Formula & Space group & Functional & Remark & Result \\
\hline
Cr1 Mo3 Ru2 & No. 166 & DFT (r2SCAN) & - & density 10.27 g/cm³; mean distance to the nearest neighbour 2.599 Å; lattice constant a 5.044 Å; lattice constant c 11.94 Å; mean distance from Cr to its 6 nearest neighbours 2.465 Å; mean distance from Mo to its 6 nearest neighbours 2.503 Å \\
O6 Re1 Ta1 & No. 146 & DFT (r2SCAN) & - & density 7.11 g/cm³; energy above competing phases 17 meV/atom; cohesive energy 6.33 eV/atom \\
KBa3Sn2TaO10 & I4mm & DFT (r2SCAN) & - & density 6.86 g/cm³; energy above competing phases 30 meV/atom; cohesive energy 5.58 eV/atom \\
Cu5HF4 & R-3m & DFT (r2SCAN) & - & density 6.597 g/cm³; mean distance to the nearest neighbour 2.145 Å; lattice constant a 2.798 Å; lattice constant c 43.97 Å; mean distance from the Cu site to its 6 nearest neighbours 2.190 Å \\
amorphous La$_{0.59}$Hf$_{0.41}$O$_{1.71}$ & - & r2SCAN+rVV10 & a learned potential made the glass & density 7.399 g/cm³; Young's modulus 92.800 GPa; mean coordination of the cations 6.480; mean bond length 2.340 Å; formation energy -3.741 eV/atom \\
Ti3Ta5C4 & R3m & DFT (r2SCAN) & - & density 11.18 g/cm³; energy above competing phases 116 meV/atom; cohesive energy 7.63 eV/atom; states at Fermi level 0.63 per eV per atom \\
WTe3O12 & P-1 & r2SCAN+rVV10 & - & density 6.84 g/cm³; energy above competing phases 9 meV/atom; cohesive energy 4.45 eV/atom \\
Y3CoFe3O10 & C2/m & DFT (r2SCAN) & - & density 5.14 g/cm³; energy above competing phases 42 meV/atom; cohesive energy 6.08 eV/atom \\